formula & symmetry & functional & remark & result \\
\hline
alpha-NaFeO2-type SrHfN$_2$ & - & PET-OMat-S (machine-learned potential) & - & unit-cell volume (hexagonal axes) 173.2 Å³; number of formula units Z 3 \\
GaF3 & R-3c & PBE & - & cell volume (hexagonal axes, Z = 6) 300.5 Å³; volume per atom 12.52 Å³ \\
arsenic(III) iodide & R$\bar{3}$, No. 148 & HSE06 & - & conventional cell volume (hexagonal axes, Z = 6) 1173 Å³; volume per atom 48.89 Å³ \\
KRhTe2 & R3m & PBEsol & - & unit-cell volume (hexagonal axes) 329.7 Å³; number of atoms in the cell 12; volume per atom 27.48 Å³ \\
Sc$_3$ZrPd$_2$ & P4/mmm, No. 123 & MACE-MPA-0 (machine-learned potential) & - & conventional cell volume (Z = 1) 118.4 Å³; volume per atom 19.74 Å³ \\
PtNiGa & C2/m & MACE-MPA-0 (machine-learned potential) & - & unit cell volume (Z = 4) 163.4 Å³ \\
Li$_3$Ag$_3$I$_5$Br & P3m1, No. 156 & SevenNet-l3i5 (machine-learned potential) & - & volume of the unit cell (12 atoms) 332.6 Å³; volume per atom 27.71 Å³ \\
Zr$_3$WCo$_2$Si$_3$ & Amm2, No. 38 & PBE & - & unit cell volume (Z = 2) 279.9 Å³; volume per atom 15.55 Å³ \\
VRuP & F$\bar{4}$3m, No. 216 & WC & - & volume of the conventional unit cell 174.9 Å³; number of atoms in the cell 12; volume per atom 14.58 Å³ \\
Hf$_4$NbC$_3$N$_2$ & R$\bar{3}$m, No. 166 & SevenNet-0 (machine-learned potential) & - & conventional cell volume (hexagonal axes) 359.6 Å³; number of formula units Z 3 \\
ZnGa$_2$Se$_2$Te$_2$ & P1, No. 1 & r2SCAN & - & unit cell volume 192.4 Å³; number of formula units Z 1 \\
Ga$_3$O$_4$ & Fd$\bar{3}$m, No. 227 & PBE & - & cell volume (Z = 8) 641.8 Å³ \\
W$_2$RhZn & Pmma, No. 51 & r2SCAN & - & volume of the unit cell 1183 Å³; number of atoms in the cell 80; volume per atom 14.79 Å³ \\
alpha-MnAs & P63/mmc & r2SCAN & - & cell volume V (4 atoms) 69.36 Å³; volume per atom 17.34 Å³ \\
HfSnTe4 & C2/m, no. 12 & rev-vdW-DF2 & - & unit cell volume (12 atoms) 391.9 Å³ \\
HfNbS2Te2 & Cm & rVV10 & - & volume of the conventional unit cell 306.2 Å³; number of formula units Z 2 \\
DyPd5Ge2 & Immm, no. 71 & PBEsol & - & unit-cell volume (Z = 2) 267.5 Å³; volume per atom 16.72 Å³ \\
lanthanum aluminum oxide & Imma, No. 74 & r2SCAN & - & unit cell volume 217.6 Å³; number of atoms in the cell 20 \\
AgSmO$_2$ & R$\bar{3}$m, No. 166 & MACE-MPA-0 (machine-learned potential) & - & conventional cell volume (hexagonal axes, Z = 3) 185.9 Å³ \\
GeZr$_4$S$_3$Se$_7$ & P3m1, No. 156 & r2SCAN+rVV10 & - & conventional cell volume 363.4 Å³; number of formula units Z 1 \\
ordered GaP$_{0.5}$As$_{0.5}$ & P3m1, No. 156 & PBE & - & cell volume V (8 atoms) 177.9 Å³ \\
ordered In$_{0.75}$Ga$_{0.25}$N & Pm, No. 6 & PET-OMat-S (machine-learned potential) & - & volume of the conventional unit cell 119.5 Å³; number of atoms in the cell 8 \\
Ti$_4$Ni$_4$Be$_2$Si$_5$ & I4/mmm, No. 139 & r2SCAN & - & unit cell volume 738.6 Å³; number of formula units Z 4 \\
Cu$_2$ZnHfSe$_4$ & I$\bar{4}$2m, No. 121 & PBEsol & - & unit cell volume (Z = 2) 357.7 Å³ \\
AgAuCuTaTe$_4$ & P222, No. 16 & HSE06 & - & volume of the unit cell 247.4 Å³; number of formula units Z 1 \\
LaYCu$_4$Si$_4$ & Cmmm, No. 65 & PBEsol & - & cell volume V 318.6 Å³; number of formula units Z 2 \\
2H-GaCuO$_2$ & - & PBE & - & cell volume V (Z = 2) 91.47 Å³ \\
ordered Ba$_{0.5}$Sr$_{0.5}$Cd$_2$ & Imm2, No. 44 & r2SCAN & - & conventional cell volume (12 atoms) 366.2 Å³ \\
MoCo$_3$ & Pmmn, No. 59 & EAM (force field) & doubtful: it relaxed to a cell whose proportions differ from the given one's by over 8% & unit cell volume 96.99 Å³; number of atoms in the cell 8; volume per atom 12.12 Å³ \\
copper monoselenide & P6$_3$mc, No. 186 & MACE-MPA-0 (machine-learned potential) & - & unit cell volume (Z = 2) 84.98 Å³; volume per atom 21.24 Å³ \\
PbGe3 & R3m & r2SCAN & - & cell volume V (hexagonal axes, 24 atoms) 654.5 Å³ \\
Ni$_5$Ga$_4$Ge & Cmcm, No. 63 & PBE & - & unit cell volume (40 atoms) 528.4 Å³ \\